Formula, Symmetry, Theory, Result
TiGe2O6, "C2, no. 5", MACE-MPA-0 (machine-learned potential), unit cell volume (Z = 2) 294.0 Å³
V3Si, "I-42m, no. 121", MACE-MPA-0 (machine-learned potential), volume of the unit cell (32 atoms) 423.5 Å³; volume per atom 13.23 Å³
Ba2SeTe, P4/mmm, PET-OMat-S (machine-learned potential), unit cell volume 164.5 Å³; number of atoms in the cell 4
CaTi(BO3)2, "R-3, no. 148", DFT (r2SCAN), unit-cell volume (hexagonal axes) 313.5 Å³; number of atoms in the cell 30
Ag2ZnCl4, Aem2, GFN1-xTB (tight binding), unit-cell volume 749.2 Å³; number of formula units Z 4
Co2HfIn, P4/mmm, DFT (r2SCAN), unit-cell volume (Z = 1) 62.68 Å³
TeCl, "Cm, no. 8", r²SCAN+D4, unit cell volume 248.1 Å³; number of formula units Z 4
Cs2PtTe2, "Immm, no. 71", rev-vdW-DF2, cell volume (Z = 2) 376.2 Å³; volume per atom 37.62 Å³
Ti2TaSi5Ge, "P1, no. 1", hybrid DFT (HSE06), volume of the conventional unit cell (Z = 1) 128.8 Å³; volume per atom 14.31 Å³
BaSr2Nb3O9, P4/mmm, PET-OMat-S (machine-learned potential), conventional cell volume 208.2 Å³; number of formula units Z 1
CuIn5S8, "C2, no. 5", r²SCAN+rVV10, cell volume (28 atoms) 679.6 Å³
CdZnTe2, P3m1, rVV10, volume of the unit cell (8 atoms) 272.3 Å³; volume per atom 34.04 Å³
C11H7N, "P21, no. 4", HSE06+D3, unit cell volume (Z = 2) 390.3 Å³
TiFeAs, P-62m, DFT-PBEsol, cell volume V (Z = 3) 118.6 Å³
Pb2ZrTiO6, Pmm2, DFT-PBE, unit cell volume (10 atoms) 143.4 Å³; volume per atom 14.34 Å³
CsNa(SH)2, "I4/m, no. 87", DFT (r2SCAN), unit cell volume 562.1 Å³; number of formula units Z 4